Computed values

cubic YIr3C in Pm-3m, no. 221, wavelength: 633, thickness: 10 by DFT-PBEsol → chroma C* 6, share of sunlight that a flat surface absorbs 49 %, share of daylight that a film 10 nm thick passes 15 %, width of the hyperbolic range of photon energy 0.00 eV
CaGa4 in I4/mmm by DFT (r2SCAN) → chroma C* 2, lightness L* 82, yellowness b* -2, least plasma energy over polarisations 2.93 eV, plasmonic quality −ε1/ε2 at 633 nm 0.00, reflectance at 633 nm 58 %
orthorhombic CaPdSb in Pnma, no. 62, wavelength: 633, thickness: 10 by DFT-PBE → chroma C* 4, share of sunlight that a flat surface absorbs 54 %, transmittance of daylight through a film 10 nm thick 35 %, width of the hyperbolic range of photon energy 0.00 eV, contrast of the reflectance between polarisations at 633 nm 18 points
cubic YMgPd2 in Fm-3m, no. 225, wavelength: 633, thickness: 10 by DFT-PBEsol → chroma C* 21, share of sunlight that a flat surface absorbs 31 %, share of daylight that a film 10 nm thick passes 52 %, width of the hyperbolic range of photon energy 0.00 eV